{"compound": "TaVMn2Ir2Al2", "space_group": "P-4m2", "system": "neutral Mn-on-Ta antisite, 32-atom cell", "method": "PBEsol", "density of states within about 0.4 eV of the Fermi level [states/eV per atom]": 0.373, "spin polarisation near the Fermi level [%]": 20.20, "net spin moment of the cell [μB]": 1.888, "largest spin moment on one atom [μB]": 2.599}
{"compound": "Ag6F2SSe", "space_group": "P1, triclinic", "method": "r2SCAN+SOC", "r2SCAN gap with the coupling [eV]": 0.71}
{"compound": "F6HgNiSr", "space_group": "P-31c, trigonal", "method": "r2SCAN+U", "field gradient Vzz (F) [×10²¹ V/m²]": -6.62, "field gradient's asymmetry (F)": 0.33}
{"compound": "CaNiGe2O6", "space_group": "C2/c", "system": "at 600 K", "method": "r2SCAN+U", "median free path (heat carriers) [nm]": 11, "median speed (heat carriers) [km/s]": 3.2, "median lifetime (heat carriers) [ps]": 3.4}
{"compound": "Nb2O23Rb4Si8", "space_group": "P-1, triclinic", "method": "r2SCAN", "static permittivity": 8.5}
{"compound": "Mg5Pd4Fe", "space_group": "P4/mmm", "method": "MACE-MPA-0 (machine-learned potential)", "remark": "doubtful: it relaxed to a cell whose proportions differ from the given one's by over 8%", "elastic constant C44 [GPa]": 58.73, "Poisson's ratio (Hill average)": 0.335, "longitudinal speed of sound in a polycrystal [km/s]": 4.399, "transverse speed of sound in a polycrystal [km/s]": 2.193, "elastic Debye temperature [K]": 291.4}
{"compound": "Cu15Si4(110) (I-43d) with a Ti3AlC2(0001) (P63/mmc) overlayer", "method": "r2SCAN+rVV10", "work of separation [J/m²]": 3.76, "shortest distance across [Å]": 2.46, "contact potential [eV]": 0.198}
{"compound": "AgGaGeS4", "space_group": "I-4, tetragonal", "system": "iron dopant on a gallium site", "method": "r2SCAN with HSE06 band edges", "remark": "further charges may be stable", "zero phonon line (hole capture at charge -1) [eV]": 1.72, "relaxation energy (hole capture at charge -1) [eV]": 0.16, "emission peak if radiative (hole capture at charge -1) [eV]": 1.56, "emission width at 300 K (hole capture at charge -1) [eV]": 0.21}
{"compound": "CdMg7O8", "space_group": "P4/mmm, tetragonal", "method": "HSE06", "theoretical band gap with spin-orbit coupling [eV]": 3.35, "density [g/cm³]": 4.30, "energy above competing phases [meV/atom]": 67}
{"compound": "CuS5Sb2Sc", "space_group": "Cmc21, orthorhombic", "system": "nitrogen dopant on a sulfur site, site at 0 0.21 0.8, multiplicity 4, Wyckoff letter a", "method": "HSE06", "transition level above valence band (0/-1) [eV]": 0.03, "transition level below conduction band (0/-1) [eV]": 1.55}
{"compound": "CaCuNiP2", "space_group": "I-4m2", "method": "rSCAN", "density of states within about 0.2 eV of the Fermi level [states/eV per atom]": 0.254}
{"compound": "Ga4Al2N3As3", "space_group": "P-4m2", "method": "PBEsol", "lowest optical phonon at the zone centre (negative if imaginary) [cm⁻¹]": 59.78}